Within HSE06, NaAgVBr6 (C2, #5) is found to have a calculated bandgap of 0.8 eV.

Li3Pm3ZrSe8 (R-3m, #166) was studied in HSE06 (remark: 4f levels left out), where its calculated bandgap equals 1.8 eV.